DFT results

Task: estimate the hybrid DFT (HSE06) result for monoclinic Cu₂CdSnS₂Se₂ in Pc, No. 7.
Answer: cell volume V 369.7 Å³ and number of atoms in the cell 16

Q: What does MACE-MPA-0 (machine-learned potential) give for trigonal cesium lanthanum silver iodide (Cs₂LaAgI₆) in P3̄m1, No. 164?
A: The conventional cell volume (10 atoms) is 474.7 Å³.

Task: estimate the DFT-LDA result for rhombohedral Pb₂Cd₃S₃Te₂ in R3m, No. 160.
Answer: cell volume (hexagonal axes) 924.1 Å³ and number of atoms in the cell 30

Task: estimate the DFT (r2SCAN) result for monoclinic Sr₂CoSbO₆ in P2₁/c, No. 14.
Answer: cell volume 247.8 Å³ and number of atoms in the cell 20

Q: What does DFT-LDA give for tetragonal Ag-Cu-Sn compound AgCuSn in I4mm, No. 107?
A: The conventional cell volume is 101.1 Å³ and the number of formula units Z is 2.

Task: estimate the DFT (r2SCAN) result for cubic Sr-Ir compound Sr₂Ir in Fm3̄m, No. 225.
Answer: volume of the unit cell (12 atoms) 377.1 Å³ and volume per atom 31.43 Å³

Q: What does DFT (r2SCAN) give for Sc2UHfN4 in I4/mmm?
A: The volume of the unit cell (16 atoms) is 196.5 Å³.

Task: estimate the PW91+U result for cubic Mg₃NCl₃ in Pm3̄m, No. 221.
Answer: conventional cell volume (Z = 1) 119.1 Å³

Q: What does r²SCAN+U give for monoclinic nickel palladium oxide (NiPd₂O₅) in C2/m, No. 12?
A: The unit cell volume (Z = 4) is 374.7 Å³.

Task: estimate the DFT (r2SCAN) result for cubic lithium magnesium iridium antimonide (LiMgIrSb) in F4̄3m, No. 216.
Answer: volume of the conventional unit cell 257.9 Å³ and number of atoms in the cell 16

Q: What does BLYP give for orthorhombic magnesium aluminum selenide (MgAl₂Se₄) in Cccm, No. 66?
A: The cell volume (Z = 4) is 725.1 Å³.

Q: What does r²SCAN+rVV10 give for trigonal thulium magnesium silver arsenide (TmMgAgAs₂) in P3m1, No. 156?
A: The unit-cell volume is 106.3 Å³ and the number of formula units Z is 1.

Task: estimate the hybrid DFT (HSE06) result for tetragonal Rb₃OCl in I4/mcm, No. 140.
Answer: unit cell volume 631.8 Å³ and number of atoms in the cell 20

Q: What does MACE-MPA-0 (machine-learned potential) give for β′-AgZn in Pm3̄m, No. 221?
A: The cell volume is 32.18 Å³ and the number of formula units Z is 1.

Task: estimate the vdW-DF2 result for gallium phosphide (GaP).
Answer: unit cell volume 181.3 Å³ and number of formula units Z 4

Task: estimate the WC result for tetragonal sodium scandium chloride (Na₂ScCl₅) in P4/mmm, No. 123.
Answer: unit cell volume 230.4 Å³, number of atoms in the cell 8 and volume per atom 28.80 Å³

Task: estimate the DFT (r2SCAN) result for Co6Ni2B in P4/mmm.
Answer: volume of the conventional unit cell 95.94 Å³ and number of formula units Z 1

Q: What does r²SCAN+rVV10 give for hexagonal La-Pd-In compound LaPdIn in P6̄2m, No. 189?
A: The cell volume V (9 atoms) is 214.4 Å³ and the volume per atom is 23.82 Å³.

Task: estimate the r²SCAN+rVV10 result for PbTcO4F in C2/m.
Answer: volume of the unit cell 534.0 Å³, number of formula units Z 4 and volume per atom 19.07 Å³

Q: What does rev-vdW-DF2 give for B19 TiPd in Pmma, No. 51?
A: The cell volume (4 atoms) is 61.93 Å³.

Q: What does PET-OMAD-S (machine-learned potential) give for B2 YZn in Pm3̄m, No. 221?
A: The cell volume (2 atoms) is 43.65 Å³.

Q: What does SevenNet-0 (machine-learned potential) give for orthorhombic Fe-Co-Al compound FeCoAl₂ in Pmc2₁, No. 26?
A: The cell volume (Z = 2) is 96.53 Å³ and the volume per atom is 12.07 Å³.

Task: estimate the r²SCAN+rVV10 result for triclinic (O₂)AuF₆ in P1̄, No. 2.
Answer: conventional cell volume (Z = 1) 113.2 Å³ and volume per atom 12.58 Å³

Q: What does r²SCAN+U give for paramontroseite VO2 in Pnma?
A: The unit cell volume is 128.9 Å³, the number of formula units Z is 4 and the volume per atom is 10.74 Å³.